compound; symmetry; functional; remark; result
tetragonal LaAlGe; I4_1md, no. 109; DFT-r2SCAN; -; "volume of the conventional unit cell (Z = 4) 282.8 Å³; volume per atom 23.57 Å³"
tetragonal HfO2; I4/m, no. 87; PBE0; -; unit cell volume (Z = 8) 381.1 Å³
Ga3B2P5; Imm2; MS1; -; "volume of the conventional unit cell 329.5 Å³; number of formula units Z 2"
Pb2SbAuTe5; P3m1; SevenNet-l3i5 (machine-learned potential); -; "volume of the unit cell 287.3 Å³; number of atoms in the cell 9; volume per atom 31.93 Å³"
rhombohedral VTaCSi; R3m, no. 160; MACE-MPA-0 (machine-learned potential); -; "unit-cell volume (hexagonal axes) 156.1 Å³; number of atoms in the cell 12; volume per atom 13.01 Å³"
hexagonal Ni2Ge; P-62m, no. 189; DFT-PBEsol; -; "cell volume 104.0 Å³; number of atoms in the cell 9"
orthorhombic CoFe; Cmmm, no. 65; SevenNet-l3i5 (machine-learned potential); -; "unit cell volume (Z = 2) 45.60 Å³; volume per atom 11.40 Å³"
rhombohedral NaIF6; R-3, no. 148; DFT-PBEsol; -; "volume of the unit cell (hexagonal axes) 353.9 Å³; number of formula units Z 3"
hexagonal Zr3PdAl3Si2; P-62m, no. 189; optB86b-vdW; -; cell volume (Z = 1) 152.4 Å³
VInO2; R-3m; DFT-HSE06; doubtful: the cells may be in different spin or electronic states, so their differences needn't come from the stated change; conventional cell volume (hexagonal axes, Z = 3) 155.1 Å³
monoclinic MnHf2TaN5; C2/m, no. 12; DFT-r2SCAN; -; "unit cell volume 452.9 Å³; number of atoms in the cell 36; volume per atom 12.58 Å³"
monoclinic SrMg4S2O3; Cm, no. 8; MACE-MPA-0 (machine-learned potential); -; "cell volume 318.6 Å³; number of formula units Z 2"
triclinic AgCu5Br12; P-1, no. 2; r2SCAN+U+rVV10; -; "volume of the conventional unit cell (Z = 1) 459.0 Å³; volume per atom 25.50 Å³"
Li2BiAsO6; C2; sX-LDA; -; cell volume (20 atoms) 207.3 Å³
trigonal InGa2Al3N6; P3m1, no. 156; DFT-HSE06; -; cell volume V (12 atoms) 138.1 Å³
4H-SiC; P6_3mc, no. 186; PET-MAD-S 1.6 (machine-learned potential); -; "cell volume V 82.86 Å³; number of atoms in the cell 8; volume per atom 10.36 Å³"
trigonal ScGaAl2N4; P3m1, no. 156; PET-OMat-S (machine-learned potential); -; "volume of the conventional unit cell 95.08 Å³; number of formula units Z 1"
In2NP; R3m; DFT-PBEsol; -; "cell volume (hexagonal axes) 240.8 Å³; number of formula units Z 3"
rhombohedral Li2CaPbCl6; R3, no. 146; DFT-r2SCAN; -; conventional cell volume (hexagonal axes, 30 atoms) 718.0 Å³
RuWN2; P63/mmc; r2SCAN+rVV10; -; "volume of the conventional unit cell 79.92 Å³; number of formula units Z 2"
SrPdP; I41md; DFT-r2SCAN; -; "cell volume (Z = 4) 260.0 Å³; volume per atom 21.67 Å³"
cubic Lu2Si2O7; Fd-3m, no. 227; MACE-MPA-0 (machine-learned potential); -; unit cell volume (88 atoms) 870.5 Å³
monoclinic Cr3FeAs4; P2/m, no. 10; DFT-r2SCAN; -; "conventional cell volume 133.1 Å³; number of atoms in the cell 8"
orthorhombic SrYIn; Pnma, no. 62; DFT-r2SCAN; -; "cell volume (12 atoms) 412.4 Å³; volume per atom 34.37 Å³"
rhombohedral B2NSb; R3m, no. 160; DFT-PBEsol; -; "unit cell volume (hexagonal axes, Z = 3) 142.2 Å³; volume per atom 11.85 Å³"
monoclinic Hf2ZrGeO8; Cm, no. 8; SevenNet-0 (machine-learned potential); -; volume of the conventional unit cell (Z = 2) 338.2 Å³
BaAcH4; P4/mmm; DFT-r2SCAN; -; conventional cell volume (Z = 1) 113.0 Å³
BiSCl; P21/m; SCAN+rVV10; -; cell volume (6 atoms) 168.9 Å³
Sb3As4P; R3m; MACE-MPA-0 (machine-learned potential); doubtful: it relaxed to a cell whose proportions differ from the given one's by over 8%; "volume of the unit cell (hexagonal axes, Z = 3) 623.4 Å³; volume per atom 25.98 Å³"
rhombohedral K2AuH; R-3m, no. 166; PET-MAD-S 1.6 (machine-learned potential); -; "volume of the unit cell (hexagonal axes, Z = 3) 349.4 Å³; volume per atom 29.11 Å³"
Na2Mg2PAs; P4mm; DFT-PBEsol; -; "unit cell volume 131.6 Å³; number of atoms in the cell 6"
rhombohedral SrNiCuAl; R3m, no. 160; rVV10; -; "unit cell volume (hexagonal axes) 248.7 Å³; number of formula units Z 3"